Crystal, Symmetry, Theory, Result
Ag2Ga2TeSe3, P1, PET-OMat-S (machine-learned potential), unit cell volume (16 atoms) 435.4 Å³
rhombohedral ordered In0.2Ga0.2Al0.6Sb, "R3m, #160", PET-MAD-S 1.6 (machine-learned potential), volume of the conventional unit cell (hexagonal axes) 913.9 Å³; number of atoms in the cell 30; volume per atom 30.46 Å³
monoclinic AsBr3Ca6N2, "C2/m, #12", r²SCAN, volume of the unit cell (24 atoms) 549.8 Å³
trigonal Ba2LaS3 (barium lanthanum sulfide), "P-3m1, #164", LDA, cell volume V 168.8 Å³; number of atoms in the cell 6; volume per atom 28.13 Å³
orthorhombic Ge4SeTe3, "Cmmm, #65", PET-MAD-S 1.6 (machine-learned potential), volume of the unit cell 409.7 Å³; number of formula units Z 2
monoclinic GeTe2, "C2/c, #15", r2SCAN+rVV10, cell volume V 419.6 Å³; number of atoms in the cell 12
trigonal PTe2Zr2, "P-3m1, #164", r2SCAN+rVV10, volume of the unit cell (Z = 1) 127.8 Å³
trigonal O4SiSn, "P321, #150", rigid-ion Morse (force field), unit cell volume 243.0 Å³; number of formula units Z 2; volume per atom 20.25 Å³
rhombohedral GaSbSeTe2, "R3m, #160", PBE+D3(BJ), "unit cell volume (hexagonal axes, 15 atoms) 405.0 Å³; volume per atom 27.00 Å³"
chalcopyrite As2SnZn, -, r²SCAN, volume of the conventional unit cell (16 atoms) 404.9 Å³; volume per atom 25.31 Å³
trigonal AsBiKRb5, "P3m1, #156", MACE-MPA-0 (machine-learned potential), unit cell volume 379.7 Å³; number of formula units Z 1
trigonal CuCrTe2 (copper chromium telluride), "P-3m1, #164", r²SCAN, conventional cell volume 87.04 Å³; number of atoms in the cell 4
Pd5CuCd4, P4/mmm, r²SCAN, unit cell volume 162.7 Å³; number of formula units Z 1
orthorhombic AlGaNP, "Pmc21, #26", GGA-PBEsol, unit cell volume (8 atoms) 120.4 Å³
orthorhombic PtPdSi2 (platinum palladium silicide), "Pmn21, #31", PET-MAD-S 1.6 (machine-learned potential), volume of the unit cell (Z = 2) 119.3 Å³
PtPdGe2, Pmc21, GGA-PBE, volume of the conventional unit cell 134.0 Å³; number of atoms in the cell 8
Cd2HgSeTe2, Cm, r²SCAN, unit-cell volume 397.4 Å³; number of formula units Z 2; volume per atom 33.12 Å³
rhombohedral W4CrCo6Si (tungsten chromium cobalt silicide), "R-3m, #166", r²SCAN, "unit cell volume (hexagonal axes, 36 atoms) 428.4 Å³"
cubic Al3As4B, "P-43m, #215", SevenNet-l3i5 (machine-learned potential), cell volume 167.6 Å³; number of formula units Z 1; volume per atom 20.95 Å³
monoclinic CdGeO5Zr, "C2/c, #15", GGA-PBEsol, unit cell volume 459.0 Å³; number of atoms in the cell 32
alpha-O4TeV, -, GGA-PBE, unit cell volume 313.5 Å³; number of formula units Z 4
trigonal LaZrCo2Ge2 (lanthanum zirconium cobalt germanide), "P-3m1, #164", vdW-DF2, cell volume V 119.8 Å³; number of atoms in the cell 6
tetragonal Tl4InBr5 (thallium indium bromide), "I4/m, #87", PET-MAD-S 1.6 (machine-learned potential), unit cell volume 739.0 Å³; number of formula units Z 2
hexagonal HfMo6P4 (hafnium molybdenum phosphide), "P-6m2, #187", HSEsol, unit cell volume (11 atoms) 156.9 Å³; volume per atom 14.26 Å³